crystal & space group & system & theory & mean interatomic distance between antimony and its 6 nearest neighbouring atoms [Å] \\
\hline
V2SnSb (vanadium tin antimonide) & Pmma & periodic 2/2 multilayer & r²SCAN & 2.749 \\